Simulation summary

* La2Ni3RhAs4 (space group P-4m2): DFT-r2SCAN elastic constant (C11) 195 GPa, elastic constant (C12) 85.8 GPa, elastic constant (C13) 95.6 GPa, elastic constant (C33) 180 GPa, elastic constant (C44) 75.7 GPa, elastic constant (C66) 41.3 GPa